Ag₄Br₃Cl (Pm-3m) by DFT-PBE -> volume of the conventional unit cell 194.0 Å³, number of formula units Z 1, volume per atom 24.25 Å³
BaSnTi2O6 (Amm2) by DFT-PBE -> volume of the conventional unit cell (20 atoms) 270.5 Å³
Pd₃Na₄ (P6/mmm) by DFT-r2SCAN -> volume of the conventional unit cell 138.3 Å³, number of formula units Z 1
MnFe₂AsO₆ (R3) by PBE+U -> volume of the conventional unit cell (hexagonal axes, 30 atoms) 324.9 Å³
SnMg₂F₆ (P-31m) by DFT-r2SCAN -> volume of the conventional unit cell 121.9 Å³, number of atoms in the cell 9
BiSn₃Pt₄Ba₂ (P-4m2) by DFT (LDA) -> volume of the conventional unit cell (10 atoms) 237.1 Å³
ordered NaBr₀.₇₅Cl₀.₂₅ (Pm-3m) by DFT-r2SCAN -> volume of the conventional unit cell 201.3 Å³, number of atoms in the cell 8, volume per atom 25.16 Å³
Rh₄NbMg₃ (Pmmm) by DFT-r2SCAN -> volume of the conventional unit cell 121.2 Å³, number of formula units Z 1
Mg₂BaSi₂O₇ (Cmcm) by DFT-r2SCAN -> volume of the conventional unit cell 673.9 Å³, number of formula units Z 4
rocksalt ScAs (Fm-3m) by DFT-PBE -> volume of the conventional unit cell (8 atoms) 164.8 Å³, volume per atom 20.60 Å³
Ti₂B (R-3m) by DFT-PBEsol -> volume of the conventional unit cell (hexagonal axes) 124.4 Å³, number of formula units Z 3
cubic spinel In₂ZnO₄ by DFT-r2SCAN -> volume of the conventional unit cell (Z = 8) 711.2 Å³
SiC (R-3m) by GFN1-xTB (tight binding) -> volume of the conventional unit cell (hexagonal axes, Z = 12) 293.1 Å³
B2 ScAg (Pm-3m) by SCAN -> volume of the conventional unit cell 39.07 Å³, number of formula units Z 1
NiAs-type MgTe (P63/mmc) by rev-vdW-DF2 -> volume of the conventional unit cell (4 atoms) 105.3 Å³
VB₂ (P6₃/mmc) by DFT-HSE06 -> volume of the conventional unit cell 97.57 Å³, number of atoms in the cell 12
Cu₃Lu₃Sb₄ (I-43d) by DFT-r2SCAN -> volume of the conventional unit cell 842.4 Å³, number of formula units Z 4, volume per atom 21.06 Å³
CuNi₃Co₂ (P4/mmm) by DFT-r2SCAN -> volume of the conventional unit cell 64.25 Å³, number of atoms in the cell 6
Na₂TeCl₃Br₃ (R3m) by DFT-PBE -> volume of the conventional unit cell (hexagonal axes, Z = 3) 902.5 Å³, volume per atom 33.43 Å³
YPdBi2 (P4/nmm) by PET-OMAD-S (machine-learned potential) -> volume of the conventional unit cell (8 atoms) 194.0 Å³
Au2GaSi2 (P21/m) by DFT-r2SCAN -> volume of the conventional unit cell 1549 Å³, number of atoms in the cell 80
Sb₄GaNAs₄ (I-4) by rev-vdW-DF2 -> volume of the conventional unit cell (Z = 2) 505.7 Å³
AlAs (Pa-3) by PET-OMAD-S (machine-learned potential) -> volume of the conventional unit cell 335.7 Å³, number of formula units Z 8
WTaCSi (C2/m) by DFT-PBEsol -> volume of the conventional unit cell 205.9 Å³, number of atoms in the cell 16